Computed values

Sc3Se2O2 [C2/m]; r2SCAN+D3(BJ); electronic density of states near the Fermi level (within about 0.2 eV) 0.284 states/eV per atom
Pt<sub>2</sub>Si [#225]; GGA-PBEsol; electronic density of states near the Fermi level (within about 0.2 eV) 0.566 states/eV per atom; Fermi velocity averaged over the Fermi surface 5.032 10⁵ m/s